klockmannite CuSe | DFT-PBEsol | cell volume: 233.4 Å³ | number of atoms in the cell: 12
Sn3S3Se2Te (P3m1, no. 156) | r²SCAN+rVV10 | cell volume: 230.4 Å³ | number of formula units Z: 1
CuNiCo2 (P3m1, no. 156) | SevenNet-0 (machine-learned potential) | cell volume: 44.93 Å³ | number of formula units Z: 1 | volume per atom: 11.23 Å³
Cs4Ag2TaNbSe8 (F222) | rev-vdW-DF2 | cell volume: 2281 Å³ | number of formula units Z: 4
AgCd3Ba2 (R-3m, no. 166) | rev-vdW-DF2 | cell volume (hexagonal axes, Z = 3): 536.9 Å³
BiPb2CsSe2S2 (R-3m, no. 166) | r²SCAN+rVV10 | cell volume (hexagonal axes, 24 atoms): 721.4 Å³
Rh2YK3Te6 (C2/m, no. 12) | r²SCAN+rVV10 | cell volume: 723.1 Å³ | number of formula units Z: 2
delafossite LaCuO2 (R-3m) | DFT-PBE | cell volume (hexagonal axes, Z = 3): 223.6 Å³
Re2P (Pnma, no. 62) | PBE0 | cell volume (Z = 4): 161.4 Å³
Ag2ZnCa3 (P4/mmm, no. 123) | BLYP | cell volume: 157.0 Å³ | number of atoms in the cell: 6
Mn4MgGe3 (Cmmm, no. 65) | DFT-r2SCAN | cell volume: 265.4 Å³ | number of formula units Z: 2
CuAu-ordered CuInTe2 | DFT-r2SCAN | cell volume: 121.4 Å³ | number of formula units Z: 1 | volume per atom: 30.36 Å³
Ga3Ag5Ba2 (P-4m2, no. 115) | DFT-r2SCAN | cell volume (Z = 1): 236.5 Å³
WNbTa4 (C2/m, no. 12) | DFT-HSE06 | cell volume: 211.9 Å³ | number of formula units Z: 2
MgN6 (Pnnm, no. 58) | DFT-r2SCAN | cell volume: 192.4 Å³ | number of atoms in the cell: 14 | volume per atom: 13.74 Å³
LaSiO (R-3m) | DFT-PBEsol | cell volume (hexagonal axes): 353.6 Å³ | number of atoms in the cell: 18 | volume per atom: 19.64 Å³
scheelite-type YAsO4 (I41/a, no. 88) | PET-OMAD-S (machine-learned potential) | cell volume (Z = 4): 280.2 Å³
Ga3Al3Ti8 (C2/m, no. 12) | SevenNet-0 (machine-learned potential) | cell volume: 462.9 Å³ | number of formula units Z: 2 | volume per atom: 16.53 Å³
Cd3S2BrCl (P213, no. 198) | r²SCAN+rVV10 | cell volume (Z = 4): 710.6 Å³
AlCu5 (Cmmm, no. 65) | DFT-r2SCAN | cell volume (Z = 2): 142.3 Å³
InGa2P3 (P3m1) | PET-OMat-S (machine-learned potential) | cell volume: 136.2 Å³ | number of atoms in the cell: 6 | volume per atom: 22.70 Å³
NbTe (P-3m1) | rev-vdW-DF2 | cell volume (12 atoms): 280.9 Å³
SrCaCuO2Cl2 (I4mm) | r²SCAN+U | cell volume (14 atoms): 237.4 Å³
Zn2NaRbAs2 (P-3m1, no. 164) | DFT-PBEsol | cell volume: 146.1 Å³ | number of formula units Z: 1 | volume per atom: 24.35 Å³
ThAg2Br6 (P-31m, no. 162) | HSE06+D3(BJ) | cell volume: 264.7 Å³ | number of formula units Z: 1
Sn2ZnHgP4 (I-4, no. 82) | r²SCAN+rVV10 | cell volume (16 atoms): 379.0 Å³
Pt5Si3 (Amm2, no. 38) | DFT-PBEsol | cell volume (Z = 2): 250.1 Å³
Be2GeO4 (Pnnm, no. 58) | DFT-r2SCAN | cell volume (14 atoms): 111.3 Å³
Er2RhSi3 (Fddd) | r²SCAN+rVV10 | cell volume (96 atoms): 1783 Å³
AgLaAlCa (P4mm, no. 99) | PET-OMat-S (machine-learned potential) | cell volume: 106.9 Å³ | number of formula units Z: 1
CdSbSe3 (R-3, no. 148) | MACE-MPA-0+D3(BJ) (machine-learned potential) | cell volume (hexagonal axes, 30 atoms): 826.2 Å³
TaNb3Pd4 (I4/mmm) | r²SCAN+D3(BJ)-ATM+SOC | cell volume: 255.3 Å³ | number of formula units Z: 2